Calculated properties

* PoTeY2 (P4/mmm, #123): optPBE-vdW unit cell volume 123.7 Å³, number of formula units Z 1
* CoGePtSi (P4mm, #99): PBE unit cell volume (Z = 1) 56.01 Å³
* Al3GaS4Te2 (Cm, #8): PET-OMAD-S (machine-learned potential) unit cell volume 501.1 Å³, number of formula units Z 2
* PdPt3Se5Te3 (R3, #146): r2SCAN unit cell volume (hexagonal axes, Z = 3) 779.0 Å³, volume per atom 21.64 Å³
* NbTiSSe3 (P3m1): HSE06+D3(BJ) unit cell volume 119.5 Å³, number of atoms in the cell 6
* Mo3Se7Te3Ti2 (P3m1, #156): rev-vdW-DF2 unit cell volume 332.6 Å³, number of formula units Z 1
* AgLa (Pm-3m, #221): PBEsol unit cell volume 52.79 Å³, number of atoms in the cell 2
* P2SrZn2 (P-3m1, #164): HSE06 unit cell volume 103.6 Å³, number of atoms in the cell 5
* FeO4Ru (P21212, #18): r2SCAN unit cell volume 122.9 Å³, number of formula units Z 2, volume per atom 10.24 Å³
* YZrSnC (P-6m2): r2SCAN unit cell volume 159.8 Å³, number of formula units Z 2
* Ga2MgN2 (R-3m, #166): PBE+D3 unit cell volume (hexagonal axes) 178.1 Å³, number of formula units Z 3, volume per atom 11.87 Å³
* Ge2HfO8Zr (I-4, #82): revTPSS unit cell volume (24 atoms) 253.3 Å³
* C2TaV (P4/mmm, #123): PBE unit cell volume 41.05 Å³, number of formula units Z 1
* TaW (Pm-3m): EAM (force field) unit cell volume (2 atoms) 33.55 Å³
* molybdenum tribromide (MoBr3) (Pmmn, #59): RPBE (remark: it relaxed far from the starting structure) unit cell volume (Z = 4) 718.6 Å³
* Cs2I6LiMn (P-3m1, #164): r2SCAN unit cell volume (Z = 1) 401.4 Å³
* AlCaGeH (P4/nmm, #129): r²SCAN+rVV10 unit cell volume 136.8 Å³, number of atoms in the cell 8
* La4YLiS8 (I-4): MACE-MPA-0 (machine-learned potential) unit cell volume (Z = 2) 640.6 Å³
* GaInSeTi6 (F-43m, #216): r2SCAN unit cell volume (36 atoms) 659.4 Å³, volume per atom 18.32 Å³
* GeSi4 (Imm2, #44): PBEsol unit cell volume 410.3 Å³, number of formula units Z 4, volume per atom 20.51 Å³
* C4H10Br2CuN10 (P-1, #2): HSE06+D3(BJ) unit cell volume (Z = 1) 290.9 Å³
* chromium ditelluride (CrTe2) (P63/mmc, #194): rVV10 (remark: not the ground state; doubtful) unit cell volume 152.5 Å³, number of formula units Z 2
* Al3PtTi2 (P63/mmc, #194): PET-OMat-S (machine-learned potential) unit cell volume 190.1 Å³, number of atoms in the cell 12
* Au2SnGeAs2 (P1): r2SCAN unit cell volume 141.2 Å³, number of formula units Z 1, volume per atom 23.53 Å³
* BaMgPt (Pnma, #62): r2SCAN unit cell volume (12 atoms) 321.6 Å³
* C7Hf6Zr (R-3m, #166): PBE unit cell volume (hexagonal axes, 42 atoms) 530.0 Å³
* AsCd2Cl (P3m1, #156): PW91 unit cell volume (Z = 1) 123.3 Å³
* SrZn2F6 (C2/m): SevenNet-0+D3(BJ) (machine-learned potential) unit cell volume 270.3 Å³, number of formula units Z 2, volume per atom 15.02 Å³
* Pt3SeTe5 (R3, #146): rVV10 unit cell volume (hexagonal axes, Z = 3) 696.6 Å³, volume per atom 25.80 Å³
* Cl4Hg2Zn (Pnma, #62): r²SCAN+rVV10 unit cell volume 797.7 Å³, number of formula units Z 4, volume per atom 28.49 Å³
* fcc copper: LDA unit cell volume (4 atoms) 43.61 Å³, volume per atom 10.90 Å³
* tetragonal BaO2 (I4/mmm): PBE unit cell volume 101.7 Å³, number of formula units Z 2